## Hf2Ru3Al in P4/mmm
r²SCAN results
volume-normalised absorption cross-section of a small spherical particle in water over 400–700 nm: 9.3 μm²/μm³
volume-normalised absorption cross-section of a small spherical particle in water over 700–1350 nm: 6.8 μm²/μm³

## BaCaAg4Si4 in Cmmm
HSE results
bulk modulus K: 72 GPa

## Zr2RuPdBi2 in I-42d
r²SCAN results
pressure derivative of the band gap: 7.5 meV/GPa
calculated hydrostatic deformation potential of the gap (dE_g/dlnV): -0.95 eV
calculated V(∂Eg^dir/∂V): -0.93 eV
modulus of hydrostatic compression: 126 GPa

## Nb2PdIn in Pmma
r²SCAN results
C11: 238 GPa
C12: 143 GPa
C13: 91.4 GPa
C22: 210 GPa
C23: 115 GPa
C33: 235 GPa

## α-BaCu2S2(100) covered by hexagonal MoN(10-11)
r2SCAN+rVV10 results
shortest nearest-neighbour distance across the interface: 1.95 angstrom
interface dipole potential: -0.68 eV

## Cs2ZrBr4Cl2 in C2/m
r2SCAN+rVV10 shifted to the HSE06 gap results
refractive index n at 40° from [100] (λ = 589 nm): 1.90
refractive index at 38° from [001] at a wavelength of 589 nm: 1.96
b-axis refractive index at 589 nm: 1.97

## Ca4Au2N in I4/mmm
r²SCAN results
N-site Vzz: 1.25 ×10²¹ V/m²
η of the EFG at N: 0.00
magnitude of e²qQ/h at the N site: 0.616 MHz
N NQR frequency ν_NQR (highest line): 0.462 MHz

## PdTeSe in P3m1
r2SCAN+rVV10 results
unscreened plasma energy of the conduction electrons: 5.04 eV
lowest of the three principal unscreened plasma energies: 4.66 eV
position of the lowest plasmon resonance: 19.38 eV
−ε′/ε″ (633 nm): 0.81
solar absorptance of an opaque sample: 28 %
visible light transmittance of a 10 nm film: 19 %

## SrCaCr(PO4)2 in P-1
r2SCAN+U results
K/μ: 2.43
P-wave velocity VP: 5.67 km s⁻¹
vt: 2.92 km s⁻¹
vm: 3.27 km s⁻¹
characteristic Debye temperature Θ: 418 K
κph,min: 1.2 W/(m·K)

## SrCaZnSb2 in Cmc2_1
r2SCAN+rVV10 and r2SCAN results
average electronic contribution to the dielectric constant: 10.75

## Yb2Au in Pnma
r²SCAN results
Im ε_inter at ħω = 3 eV: 6.1
Im ε_inter at ħω = 5 eV: 4.3

## ScW/ZrO2 stack
r²SCAN results
remark: a learned potential made the glass
work function Φ of the detached electrode: 3.217 eV
unrelaxed work of separation: 4.125 J/m²

## HgIn8 in I4/mmm
r²SCAN results
DOS(EF): 0.43 per eV per atom

## BaNbVO6 in P3
r²SCAN results
high-frequency dielectric constant ε∞: 4.26
ionic dielectric constant: 16.2
refractive index n: 2.06
optical birefringence: 0.381
reflectance in the transparent region below the gap: 0.121
optical polarizability: 16.6 Å³ per formula unit

## ZrTi2Al4 in I4/mmm
r²SCAN results
Al–Al nearest-neighbor distance: 2.61 angstrom
Ti–Ti nearest-neighbor distance: 2.68 angstrom
NN Zr–Al separation: 2.89 angstrom

## Rb4CaMn3F12 in Im-3m
r2SCAN+U results
ΔE to next VB (same spin): 0.00 eV